1. Ca<sub>2</sub>PtH<sub>4</sub> (Pmmn): r2SCAN unit cell volume (Z = 2) 189.1 Å³
2. Pt<sub>5</sub>Cu<sub>3</sub> (Cmmm): r2SCAN unit cell volume 223.8 Å³, number of formula units Z 2, volume per atom 13.99 Å³
3. TiPtAuAl (F-43m): r2SCAN unit cell volume 252.8 Å³, number of formula units Z 4
4. Li<sub>4</sub>Ge<sub>4</sub>AsP<sub>3</sub> (R3m): PBEsol unit cell volume (hexagonal axes) 662.7 Å³, number of formula units Z 3
5. BaSr<sub>2</sub>Ti<sub>3</sub>O<sub>9</sub> (P-3m1): LDA unit cell volume 176.3 Å³, number of formula units Z 1, volume per atom 11.76 Å³
6. In<sub>4</sub>N<sub>3</sub>P (Pm): PET-OMat-S (machine-learned potential) unit cell volume 147.0 Å³, number of atoms in the cell 8
7. Mg<sub>2</sub>SeS<sub>3</sub> (Pm): HSE06 unit cell volume 129.5 Å³, number of formula units Z 1
8. Pt<sub>5</sub>HgSe (P4/mmm): r2SCAN+rVV10 unit cell volume (7 atoms) 116.6 Å³, volume per atom 16.66 Å³